DFT results

We ran DFT-r2SCAN on cubic VHfF6 in Fm-3m and found that its volume of the conventional unit cell (32 atoms) is 536.3 Å³.
When tetragonal CuGeP2 in I-42d is calculated with MS0, the volume of the conventional unit cell (16 atoms) is 296.6 Å³.